DFT results

1. LiTl2IrCl6 [P-3m1]: r2SCAN+rVV10 electron density of states mass 2.7 m_e, effective density of conduction states at 300 K 1.1e+20 per cm³, distance to the next conduction band 0.47 eV, hole mass 2.4 m_e, hole density of states mass 6.4 m_e, effective density of valence states at 300 K 4.1e+20 per cm³
2. ZnCo2Y [R3m], (11-20) surface, 8.0 Å thick layer: DFT-HSE06 density of states within about 0.2 eV of the Fermi level 0.323 states/eV per atom, spin polarisation near the Fermi level 32.42 %, largest spin moment on one atom 1.980 μB
3. AuZrHf2 [P4/mmm]: DFT-r2SCAN states at the Fermi level 0.71 per eV per atom
4. Ru4BaSi4 [P42/n]: DFT-r2SCAN plasma frequency 2.82 eV, rms Fermi velocity 3.33 ×10⁵ m/s, resistivity times mean free path 21.2 ×10⁻¹⁶ Ω m², lowest plasma frequency 1.18 eV, highest plasma frequency 4.59 eV, resistivity times mean free path along best axis 7.99 ×10⁻¹⁶ Ω m²
5. SmHIBr [R3m]: r2SCAN+rVV10 hole mass (in the ab plane) 0.92 m_e, hole mass (along c) 1.5 m_e
6. Ca2N2S [C2/c]: DFT (LDA) energy of formation -1.58 eV per atom
7. Ga2CuPtCa [P4/nmm]: DFT-r2SCAN field gradient Vzz (Ca) 1.54 ×10²¹ V/m², field gradient's asymmetry (Ca) 0.00, quadrupole coupling size (Ca) 1.52 MHz, highest NQR line (Ca) 0.325 MHz, field gradient Vzz (Cu) 3.94 ×10²¹ V/m², field gradient's asymmetry (Cu) 0.00
8. Na3TbY2Te6 [C2/m]: r2SCAN+rVV10 hole mass (along b) 0.38 m_e, hole mass (along a) 0.38 m_e, hole mass (normal to the ab plane) 2.4 m_e